DFT results

[r²SCAN] Hf₂VPtN (space group P4/mmm): Vzz(Hf) = -25.1 ×10²¹ V/m², quadrupole asymmetry parameter for hafnium = 0.00, absolute value of eQV_zz/h at the hafnium nucleus = 2045 MHz, max. NQR freq. (Hf) = 438 MHz, Vzz(V) = -9.67 ×10²¹ V/m², quadrupole asymmetry parameter for vanadium = 0.00
[r²SCAN] Ga₃Ge (space group I4/mmm): Vzz(Ge) = 6.83 ×10²¹ V/m², quadrupole asymmetry parameter for germanium = 0.00, absolute value of eQV_zz/h at the germanium nucleus = 32.4 MHz, max. NQR freq. (Ge) = 5.40 MHz
[r²SCAN] Sc₁₁Fe₄Ga₉ (space group Cmmm): Vzz(Fe) = 2.82 ×10²¹ V/m², quadrupole asymmetry parameter for iron = 0.45
[r²SCAN] NaUPd₆ (space group P4/mmm): Vzz(Na) = 0.16 ×10²¹ V/m², quadrupole asymmetry parameter for sodium = 0.06, absolute value of eQV_zz/h at the sodium nucleus = 0.410 MHz, max. NQR freq. (Na) = 0.205 MHz
[r2SCAN+rVV10] C₂₈H₂₂CuF₁₂N₈OP₂ (space group C2): Vzz(O) = -15.7 ×10²¹ V/m², quadrupole asymmetry parameter for oxygen = 0.64, absolute value of eQV_zz/h at the oxygen nucleus = 9.69 MHz, max. NQR freq. (O) = 2.72 MHz
[r²SCAN] Mg₂NiGa₆ (space group C2/m): Vzz(Mg) = 0.90 ×10²¹ V/m², quadrupole asymmetry parameter for magnesium = 0.18, absolute value of eQV_zz/h at the magnesium nucleus = 4.35 MHz, max. NQR freq. (Mg) = 1.29 MHz
[r²SCAN] SrMgIn₂Ga (space group I4̄m2): Vzz(Ga) = -1.82 ×10²¹ V/m², quadrupole asymmetry parameter for gallium = 0.00, absolute value of eQV_zz/h at the gallium nucleus = 7.51 MHz, max. NQR freq. (Ga) = 3.76 MHz
[r²SCAN] LaPdCu₂Ga₂ (space group Cmmm): Vzz(Ga) = -5.78 ×10²¹ V/m², quadrupole asymmetry parameter for gallium = 0.33, absolute value of eQV_zz/h at the gallium nucleus = 23.9 MHz, max. NQR freq. (Ga) = 12.2 MHz
[r²SCAN] Ag₂Ga₂Bi (space group I4/mmm): Vzz(Ag) = -4.28 ×10²¹ V/m², quadrupole asymmetry parameter for silver = 0.00, Vzz(Ga) = 1.47 ×10²¹ V/m², quadrupole asymmetry parameter for gallium = 0.00, absolute value of eQV_zz/h at the gallium nucleus = 6.08 MHz, max. NQR freq. (Ga) = 3.04 MHz
[r²SCAN] CrN (space group I41md): Vzz(Cr) = 0.75 ×10²¹ V/m², quadrupole asymmetry parameter for chromium = 0.19, absolute value of eQV_zz/h at the chromium nucleus = 2.72 MHz, max. NQR freq. (Cr) = 1.37 MHz, Vzz(N) = 0.83 ×10²¹ V/m², quadrupole asymmetry parameter for nitrogen = 0.83
[r2SCAN+rVV10] CaZrBi2 (space group R-3m): Vzz(Ca) = 0.21 ×10²¹ V/m², quadrupole asymmetry parameter for calcium = 0.00, absolute value of eQV_zz/h at the calcium nucleus = 0.208 MHz, max. NQR freq. (Ca) = 0.045 MHz, Vzz(Zr) = -2.73 ×10²¹ V/m², quadrupole asymmetry parameter for zirconium = 0.00
[r²SCAN] W₂NiPt₈ (space group C2/m): Vzz(W) = 3.90 ×10²¹ V/m², quadrupole asymmetry parameter for tungsten = 0.01, Vzz(Ni) = 4.86 ×10²¹ V/m², absolute value of eQV_zz/h at the nickel nucleus = 19.0 MHz, max. NQR freq. (Ni) = 9.69 MHz